DFT results

crystal; symmetry; case; method; remark; result
TlTi2O2; I4/mmm; -; r²SCAN; -; "maximum magnetic moment on an individual atom 0.47 μ_B; net magnetization 0.00 T; magnitude of the spin polarisation P at the Fermi energy 0.00 %; energetic preference for ferromagnetism over the lowest-lying alternative ordering -10.2 meV per magnetic atom"
IrSiS; P21/c; -; HSE06 with spin–orbit coupling; -; intrinsic S at T = 900 K (DOS scattering model) 759 μV/K
Pm-3m FeCo(110) on Fm-3m CaF2(110); -; -; r2SCAN+rVV10; this method failed a lab check: work of separation; W_sep 0.880 J/m2
Ba3Pt4As4 (barium platinum arsenide); Immm; (013)-oriented surface; r²SCAN; -; γ_surf 0.70 J/m2
intermetallic MnNi2Ga2; P-3m1; -; r²SCAN; -; "μ_Mn 3.69 μ_B; μ_Ni 0.18 μ_B"
NaCl-type indium(II) telluride; -; (110)-oriented surface, top layer a half layer of InTe, then InTe; r2SCAN+rVV10; -; isotropic surface stress f (tensile positive) 0.8 N/m
PbZnSe2 (lead zinc selenide); P63mc; -; vdW-DF2; -; hole effective mass (harmonic mean over directions) 0.725 m₀
AuRbCs4O2Se; P4/mmm; -; GGA-PBEsol; doubtful; hole effective mass (harmonic mean over directions) 1.580 m₀
Co5Ge; Amm2; -; r²SCAN; -; "lattice parameter a 4.111 angstrom; unit-cell parameter b 7.507 angstrom; c-axis lattice parameter 4.332 angstrom; density ρ 9.124 g/cc; mean NN distance 2.497 angstrom; average distance between Ge and its 12 nearest neighbours 2.505 angstrom"
Cd5TeSe4; P3m1; -; r2SCAN+rVV10; -; "conduction-band density-of-states effective mass 0.099 m₀; 300 K effective density of conduction-band states NC 7.8e+17 cm^-3; CB1–CB2 separation 0.43 eV; hole effective mass mp* 0.80 m₀; hole density-of-states effective mass 1.2 m₀; Nv at 300 K 3.2e+19 cm^-3"
SrIrCuGe2 (strontium iridium copper germanide); I-4m2; 193Ir Mössbauer effect; r²SCAN; -; δ(Ir) relative to metallic Ir -0.02 mm/s
intermetallic VRe2Mn; Fm-3m; -; r²SCAN; -; "elastic shear modulus 104 GPa; Young's modulus 276 GPa"
intermetallic Zr2CrIn; P4/mmm; -; r²SCAN; -; "bare intraband plasma frequency ħω_p 3.38 eV; minimum unscreened ħω_p over polarizations 2.67 eV; energy of the lowest-lying plasmon 15.61 eV; percentage of solar radiation absorbed by an opaque slab 46 %; visible light transmission (VLT) through a 10 nm film 16 %; width of the energy range where the principal components of Re ε differ in sign 0.00 eV"
Pd2SbTe3; P-3m1; 121Sb Mössbauer effect; r²SCAN; -; "isomer shift (IS) at the Sb site relative to InSb -2.93 mm/s; nuclear quadrupole coupling constant of antimony -5.96 mm/s; principal component of the electric field gradient at the antimony site 13.6 ×10²¹ V/m²; antimony electric field gradient (EFG) asymmetry parameter 0.00"
Li2RhGa; F-43m; neutral Rh vacancy, 32-atom cell; HSE; -; electronic DOS in a window of about ±0.4 eV centered on the Fermi energy 0.263 states/eV per atom
LaBi2TaO7 (lanthanum bismuth tantalum oxide); Imma; -; r²SCAN; -; "average La Bader charge 2.18 e; average Bi Bader charge 1.98 e; average Ta Bader charge 3.04 e; average O Bader charge -1.31 e"